Task: estimate the r2SCAN+rVV10 result for trigonal Cd<sub>3</sub>U<sub>2</sub>Cl<sub>12</sub> (space group P-3, #147) (remark: the magnetic order is undecided).
Answer: magnetic moment 0.00 μB per formula unit

Q: What does r²SCAN give for orthorhombic ThCo<sub>2</sub>Ni<sub>3</sub> (space group Cmmm, #65)?
A: The net magnetic moment is 3.4 μB/formula unit.

Task: estimate the r²SCAN result for monoclinic LiSi<sub>2</sub>N<sub>3</sub> (space group Cc, #9).
Answer: net moment 0.00 μB/formula unit

Task: estimate the r²SCAN result for orthorhombic KLaVO<sub>4</sub> (space group Pbcm, #57).
Answer: magnetic moment 0.01 μB/formula unit

Q: What does LDA give for tetragonal Hf<sub>16</sub>Ni<sub>31</sub>HgAl<sub>16</sub> (space group I-4m2, #119)?
A: The total spin moment is 0.00 μB per formula unit.

Task: estimate the r²SCAN result for ErBiO3 (space group Ibca) (remark: 4f moments left out).
Answer: total magnetic moment per formula unit 0.00 μB

Task: estimate the r2SCAN+rVV10 result for orthorhombic Lu<sub>2</sub>Ni<sub>2</sub>In (space group Cmmm, #65).
Answer: magnetic moment 0.00 μB per formula unit

Q: What does r²SCAN give for L12 Fe<sub>3</sub>Ga?
A: The magnetic moment is 7.28 μB per formula unit.

Q: What does r²SCAN give for cubic Zr<sub>3</sub>TiO<sub>8</sub> (space group P-43m, #215)?
A: The net magnetic moment is 0.00 μB per formula unit.

Task: estimate the r²SCAN result for KIrO4 (space group I41/a).
Answer: total spin moment 0.00 μB per formula unit

Q: What does r2SCAN+rVV10 give for monoclinic Y<sub>3</sub>ScS<sub>6</sub> (space group P2<sub>1</sub>/m, #11)?
A: The total magnetic moment is 0.00 μB/formula unit.

Task: estimate the GGA-PBE result for trigonal copper chromium disulfide (space group P-3m1, #164) (remark: another spin order may be lower).
Answer: magnetic moment 3.00 μB/formula unit